{"formula": "TaMn2Pt9", "sg": "P4/mmm", "xc": "r2SCAN", "magnetisation [T]": 0.63, "spin polarisation at Fermi level [%]": 21}